LaBi2ScO6 [R3] was studied in PET-OMat-S (machine-learned potential), where its conventional cell volume (hexagonal axes, Z = 3) equals 477.7 Å³.
MgCaNa2As2 [P-4m2] was studied in PBEsol, where its unit cell volume equals 154.2 Å³, its number of atoms in the cell equals 6 and its volume per atom equals 25.70 Å³.
Within r2SCAN, Ir3FeCe2Si4 [P-4m2] is found to have a unit cell volume of 166.9 Å³ and a number of formula units Z of 1.
Within HSE06+D3, CuSi2I3 [P-3m1] is found to have a unit cell volume (12 atoms) of 339.8 Å³ and a volume per atom of 28.32 Å³.
Within PBEsol, SrMg3O4 [Cmmm] is found to have a cell volume (Z = 2) of 181.3 Å³.
Al4PtCo2 [Imm2] was studied in MACE-MPA-0 (machine-learned potential), where its volume of the unit cell equals 191.2 Å³ and its number of formula units Z equals 2.
Within vdW-DF-cx, HgPdS2 [P3m1] is found to have a unit-cell volume (Z = 1) of 77.27 Å³.
PbSn2MgTe4 [Pmm2] was studied in r2SCAN, where its unit cell volume equals 253.8 Å³ and its number of atoms in the cell equals 8.
CdBe4Te5 [I-4m2] was studied in HSE06, where its cell volume V equals 492.0 Å³, its number of formula units Z equals 2 and its volume per atom equals 24.60 Å³.
Within r2SCAN, Zn4SSe3 [P-4m2] is found to have a cell volume (8 atoms) of 175.2 Å³.
SnGeO4 [Cmmm] was studied in PBEsol, where its conventional cell volume equals 129.5 Å³, its number of formula units Z equals 2 and its volume per atom equals 10.79 Å³.
Within HSEsol, Be2BPS6 [C2] is found to have a unit cell volume (20 atoms) of 318.6 Å³.
Within PBEsol, Mo2Ge [P-3m1] is found to have a unit cell volume of 45.19 Å³ and a number of atoms in the cell of 3.
Within r2SCAN+D3(BJ), bismuth-I is found to have a cell volume (hexagonal axes) of 213.6 Å³, a number of atoms in the cell of 6 and a volume per atom of 35.60 Å³.
Within PBE, SnCdSc [P-62m] is found to have a unit cell volume (Z = 3) of 214.9 Å³ and a volume per atom of 23.88 Å³.
Within LDA, strontium oxide (SrO) [P63/mmc] is found to have a volume of the conventional unit cell (4 atoms) of 77.40 Å³.
Within rVV10, PtSrCl6 [R-3m] is found to have a volume of the conventional unit cell (hexagonal axes) of 611.6 Å³ and a number of atoms in the cell of 24.
RhLa2O4 [Cmce] was studied in r2SCAN, where its unit cell volume (Z = 4) equals 408.8 Å³.
Within WC, K2NaLiZn2Se4 [C222] is found to have a unit-cell volume (20 atoms) of 477.8 Å³.
Within r2SCAN, LiNdO2 [Pmmn] is found to have a unit cell volume (Z = 2) of 100.0 Å³.
Within PET-MAD-S 1.6 (machine-learned potential), Al4AsP2Sb [Amm2] is found to have a unit cell volume of 371.7 Å³ and a number of formula units Z of 2.
MoTi [Cmme] was studied in EAM (force field), where its volume of the unit cell equals 132.2 Å³ and its number of atoms in the cell equals 8.
Within PBEsol, Sn3Mg3S2Te4 [P4mm] is found to have a unit cell volume (12 atoms) of 316.3 Å³ and a volume per atom of 26.36 Å³.
Within HSE06, scheelite-type scandium vanadate is found to have a unit cell volume of 249.1 Å³ and a number of atoms in the cell of 24.
Th4C3 [R-3m] was studied in r2SCAN+rVV10, where its unit cell volume (hexagonal axes) equals 456.5 Å³, its number of atoms in the cell equals 21 and its volume per atom equals 21.74 Å³.
Within r2SCAN, Mg7Si2Sb2 [Cmm2] is found to have a unit-cell volume (22 atoms) of 544.1 Å³.
PbCGe2Si6 [Cm] was studied in r2SCAN, where its unit cell volume (20 atoms) equals 392.0 Å³.
Within SevenNet-0 (machine-learned potential), V2MnS4 [P-1] (remark: not the ground state) is found to have a unit cell volume of 107.3 Å³, a number of formula units Z of 1 and a volume per atom of 15.33 Å³.
Within PBEsol, Zn2Ag2Sr3P4 [P-3m1] is found to have a cell volume V (Z = 1) of 237.0 Å³.
Within PBEsol, Cs3Rb2CuSbAs [R3m] is found to have a unit cell volume (hexagonal axes, Z = 3) of 912.5 Å³ and a volume per atom of 38.02 Å³.
Within mBEEF, ZnSr2PAs [Cmc21] is found to have a unit cell volume (Z = 4) of 534.8 Å³.
Within r2SCAN+rVV10, MgSb2SiTe6 [P3] is found to have a unit cell volume (Z = 8) of 2547 Å³.